Simulation summary

We ran r2SCAN+rVV10 with HSE06 band edges on BaPd(010) [Cmcm]/BaTiO₃(100) [P4mm] (remark: this method failed a lab check: a barrier's change between two metals on one substrate) and found that its n-type SBH is 0.07 eV and its p-type SBH is 3.21 eV.